First-principles data

We ran r2SCAN+rVV10 on PNO5 (I-4, tetragonal) and found that its unit cell volume (Z = 8) is 740.3 Å³. We ran r2SCAN on MgZr7TaAl2Pb4N4 (Pm) and found that its cell volume (Z = 1) is 359.1 Å³. When B2 IrAl (Pm-3m, cubic) is calculated with LDA, the cell volume V is 26.24 Å³, the number of formula units Z is 1 and the volume per atom is 13.12 Å³. We ran HSE06 on intermetallic URhGa5 (P4/mmm, tetragonal) and found that its cell volume V is 124.3 Å³, its number of formula units Z is 1 and its volume per atom is 17.76 Å³.